Simulation summary

- TbCoSn (Pnma): r2SCAN meta-GGA nearest neighbours (Co–Sn) 2.65 Å, nearest neighbours (Tb–Co) 2.97 Å
- GaGeTe (R-3m): HSE06 + spin-orbit coupling undoped conductivity over relaxation time (a, 600 K) 0.0021 ×10¹⁸ per Ω m s, undoped conductivity over relaxation time (a, 900 K) 0.052 ×10¹⁸ per Ω m s, undoped conductivity over relaxation time (c, 600 K) 0.0043 ×10¹⁸ per Ω m s, undoped conductivity over relaxation time (c, 900 K) 0.096 ×10¹⁸ per Ω m s